With r2SCAN, we obtain for Nb2GaB in P63/mmc an intraband plasma frequency of 3.53 eV, a root-mean-square Fermi velocity of 5.53 ×10⁵ m/s, a product of electrical resistivity ρ and carrier mean free path λ of 23.3 ×10⁻¹⁶ Ω m², a ħω_p,min of 3.28 eV, an ω_p,max of 3.99 eV and a ρλ along the most favorable axis of 18.4 ×10⁻¹⁶ Ω m².
With HSE06, we obtain for NaTm(CO3)2 in C2/c (remark: 4f levels left out) a calculated direct band gap of 6.19 eV.
With r2SCAN, we obtain for Y₂Pt₃ in C2/m a partial DOS of Y 4d states at E_F per eV and Y atom of 0.55 and a partial DOS of Pt 5d states at E_F per eV and Pt atom of 0.22.
With r2SCAN, we obtain for SrNiCu₂(11-20) in R-3m (film thickness 4.1 Å) a specific surface energy of 1.19 J/m2.
With r2SCAN, we obtain for orthorhombic MgSiN2 in Pna21 (at 300 K) a lattice contribution to the thermal conductivity of 58 W/m·K, a lattice contribution to thermal conductivity in the isotopically pure limit of 61 W/m·K, a lattice thermal conductivity κ_L for 100 nm grains of 22 W/m·K, a thermal diffusivity α (lattice only) of 25 mm²/s, a C_V/V of 2.37 MJ/(m³ K) and a heat-capacity-weighted anharmonic linewidth-to-frequency ratio in percent of 0.41. Measurements on MgSiN2 (Pna21) find a thermal conductivity of 23 W/(m K) (ceramic, 300 K).
Calculations on a defect pair of N in an interstitial position and P at the Si position in 4H-SiC in P6₃mc with HSE06 (remark: shallow levels aren't counted) yield a highest stable charge state of 2 e and a lowest stable charge state q_min of 0 e.
Calculations on LaSeS in P4/nmm with r2SCAN yield an unscreened free-carrier plasma energy ħω_p of 5.24 eV, a minimum unscreened ħω_p over polarizations of 0.49 eV, a lowest bulk plasmon energy of 2.27 eV, a spectral width of the transmission window above the plasmon of 0.00 eV and a solar absorptance α_s (opaque) of 47 %.
With r2SCAN, we obtain for Ge2ON2 in Cmc21 a single-crystal elastic constant C11 of 182 GPa, a single-crystal elastic constant C12 of 42.9 GPa, a single-crystal elastic constant C13 of 32.0 GPa, a single-crystal elastic constant C22 of 159 GPa, a single-crystal elastic constant C23 of 17.1 GPa and a single-crystal elastic constant C33 of 253 GPa.
With r2SCAN+rVV10, we obtain for RbAgPuS3 in Cmcm a magnetic moment of 0.00 μB/atom.
Calculations on Pm-3m Ti₃AlC(100) on top of P-42m AgIn₅Se₈(001) with r2SCAN+rVV10 (remark: this method failed a lab check: work of separation) yield a work per unit area to separate the interface into two free surfaces of 2.33 J/m2.
Calculations on ordered Mg₀.₅Zn₀.₅Te in R3m (temperature: 300 K) with r2SCAN+rVV10 yield a median mean free path of heat-carrying phonons of 81 nm, a median speed of heat-carrying phonons of 1.9 km/s and a τ_median of heat-conducting phonons of 52 ps.
Calculations on PdAg₇ in Fm-3m with PET-OMAD-S (machine-learned potential) yield a ΔE_f of -0.03 eV per atom.
With MACE-MPA-0 (machine-learned potential), we obtain for KLiNb2S6 in R3 (+3% biaxial strain in the (10-10) plane) an energy difference ΔE with respect to the unstrained lattice of 6.131 meV per atom and a mean in-plane stress (negative in compression) of 1.160 GPa.
Calculations on TiFeNiPt in Pmmm with r2SCAN yield an electric field gradient V_zz at Ti of -1.02 ×10²¹ V/m², a quadrupole asymmetry parameter for titanium of 0.32, a magnitude of C_Q(Ti) of 6.12 MHz, a highest Ti NQR frequency of 1.30 MHz, an electric field gradient V_zz at Fe of 3.93 ×10²¹ V/m² and a quadrupole asymmetry parameter for iron of 0.61.
With r2SCAN+rVV10, we obtain for K₇NbAs₄ in Pmn2₁ an n-type DOS effective mass of 7.2 m0, a N_c at 300 K of 4.8e+20 cm⁻³, an energy offset of the second conduction band from the first of 0.00 eV, an effective hole mass of 6.0 m0, a hole DOS mass m_dh of 8.8 m0 and a 300 K effective density of valence-band states N_V of 6.5e+20 cm⁻³.
With r2SCAN with spin–orbit coupling, we obtain for Ba₂HgO₂Br₂ in C2/m a r2SCAN band gap with spin-orbit coupling of 3.93 eV.
Calculations on CsBa₂Sr₂Ca₂H₅S₄ in I4/mmm with r2SCAN yield a magnetic moment of 0.00 μB/atom.
With r2SCAN, we obtain for Pd₆Cu₂Ag in P-6m2 an unscreened free-carrier plasma energy ħω_p of 6.19 eV, a minimum unscreened ħω_p over polarizations of 4.61 eV, a −Re(ε)/Im(ε) at a wavelength of 633 nm of 0.57, a solar absorptance α_s (opaque) of 31 %, a fraction of daylight transmitted by a 10-nm-thick film of 27 % and a width of the photon-energy range with hyperbolic dispersion of 0.00 eV.
Calculations on ZrTaCoNi3 in Cc with PBEsol yield a ΔE_f of -0.31 eV per atom.
With r2SCAN, we obtain for Li₂IrO₃ in C2/c an atomic volume of 8.8 Å³/atom.
With PBEsol, we obtain for neutral interstitial I in K₂LaO₆I in Fm-3m (40-atom simulation cell, with respect to the elemental phases) an energy of formation of 5.33 eV.
With PBEsol, we obtain for MoAu6Zn in P4/mmm a magnetic moment of 0.33 μB/atom.
Calculations on Pt3Sn in P63/mmc with r2SCAN yield a L* of 79, a CIE 1976 a* coordinate of -2, a b* (CIELAB color) of -1 and a C* (CIELAB color) of 2.
With r2SCAN+rVV10, we obtain for ordered Zr₀.₅Ti₀.₅Te₂ in C2/m a calculated E_gap of 0.00 eV.